Calculated properties

| compound | space group | functional | remark | result |
|---|---|---|---|---|
| CoPd4Ni4 | I4/mmm, tetragonal | GGA-PBEsol | - | total spin moment 6.19 μB/formula unit |
| MnCuZnP2 | Pm | r2SCAN+rVV10 | - | magnetic moment per formula unit 0.00 μB |
| Ce2Zn6Ge3 | P-62m, hexagonal | r²SCAN | - | magnetic moment 0.00 μB per formula unit |
| Ni(OH)2 (nickelous hydroxide) | P-3m1, trigonal | r2SCAN+rVV10 | - | magnetic moment per formula unit 0.00 μB |
| Tl2MoBr6 | C2/m, monoclinic | r2SCAN+U | - | magnetic moment per formula unit 0.00 μB |
| Pd2AuHg | Fm-3m, cubic | r²SCAN | - | total spin moment 0.00 μB per formula unit |
| AlB2-type TaB2 | P6/mmm | r²SCAN | - | net moment per formula unit 0.00 μB |
| Cr2SbBr2I | Pmm2, orthorhombic | r²SCAN | another spin order may be lower | net magnetic moment 6.59 μB per formula unit |
| LiMnO2 (lithium manganese dioxide) | I-42d, tetragonal | r2SCAN+U | - | total magnetic moment 0.00 μB per formula unit |
| Tl2SnSb | P4/nmm, tetragonal | r²SCAN | - | magnetic moment per formula unit 0.00 μB |
| V4SnC2As | P-6m2, hexagonal | r²SCAN | - | magnetic moment 1.07 μB/formula unit |
| Ba2PbO3 | P-1, triclinic | HSE06 | - | total magnetic moment per formula unit 0.00 μB |
| Ba2VGaO5 | Ima2, orthorhombic | PBE+U | - | magnetic moment 0.00 μB/formula unit |
| LuZrAs | I4/mmm, tetragonal | r²SCAN | - | net moment per formula unit 0.00 μB |
| Pt5SnP | P4/mmm, tetragonal | r²SCAN | - | magnetic moment per formula unit 0.00 μB |
| beta-iron monoboride | Pnma, orthorhombic | GGA-PBE | - | net magnetic moment 1.17 μB/formula unit |